First-principles data

Formula  Symmetry  System  Theory  Longest distance from Mo to its first shell of neighbours [Å]  Mean transverse strain [%]
ordered W<sub>0.25</sub>Mo<sub>0.75</sub>  P2/m  -0.75% uniaxial strain along [001]  r2SCAN meta-GGA  2.748  0.219